First-principles data

zinc-blende ZnTe / PET-OMAD-S+D3(BJ) (machine-learned potential) / unit cell volume: 215.8 Å³ / number of atoms in the cell: 8